Task: estimate the DFT-r2SCAN result for ScZrGe4 [Amm2, No. 38] (remark: metallic, and in good metals electrons carry most of the heat).
Answer: Pugh's ductility index (B/G) 1.37, longitudinal speed of sound 5.52 km s⁻¹, shear sound velocity 3.36 km s⁻¹, average sound velocity 3.71 km s⁻¹, T_D 419 K and glass limit of κ_lat 0.98 W/m·K

Q: What does DFT-r2SCAN give for Y2Pd3ZnGe4 [P-4m2] (remark: metallic, and in good metals electrons carry most of the heat)?
A: The Pugh's ductility index (B/G) is 3.63, the longitudinal speed of sound is 4.50 km s⁻¹, the shear sound velocity is 2.02 km s⁻¹, the average sound velocity is 2.28 km s⁻¹, the T_D is 258 K and the glass limit of κ_lat is 0.69 W/m·K.